Calculated properties

PET-OMat-S (machine-learned potential) gives SnGeSi (#12) a unit-cell volume (12 atoms) of 316.5 Å³.